Formula & Space group & Functional & Result \\
\hline
Tl2CdHfSe4 & I-42m & PBEsol & cell volume V 431.8 Å³; number of atoms in the cell 16 \\
Co$_{3}$Rb$_{2}$CsF$_{9}$ & C2 & PBE+U & conventional cell volume (30 atoms) 498.0 Å³ \\
CdPb$_{2}$SeTe$_{2}$ & C2/m & PET-OMat-S (machine-learned potential) & unit-cell volume (24 atoms) 767.0 Å³ \\
Fe7Ga & I4/mmm & r²SCAN & unit cell volume 189.6 Å³; number of atoms in the cell 16 \\
Al$_{2}$Pt$_{5}$Y & I4/mmm & optB86b-vdW+U & conventional cell volume (16 atoms) 253.5 Å³ \\
SnSc$_{3}$B & Pm-3m & r²SCAN & volume of the conventional unit cell 100.3 Å³; number of atoms in the cell 5 \\
Te$_{4}$As$_{3}$PSe$_{2}$ & Cm & MACE-MPA-0+D3(BJ) (machine-learned potential) & cell volume (20 atoms) 512.6 Å³ \\
ZrSi & Cmcm & r²SCAN & volume of the unit cell 166.2 Å³; number of formula units Z 4; volume per atom 20.78 Å³ \\
InGaPSb & Cm & LDA & unit cell volume 423.1 Å³; number of formula units Z 4 \\
NdGaTe2 & Cmcm & r2SCAN+rVV10 & volume of the unit cell 505.6 Å³; number of atoms in the cell 16 \\
AlIn$_{3}$P$_{3}$As & Cm & PET-OMat-S (machine-learned potential) & unit-cell volume 408.9 Å³; number of formula units Z 2 \\
Al$_{4}$W & Cm & SCAN & volume of the unit cell 470.4 Å³; number of formula units Z 6 \\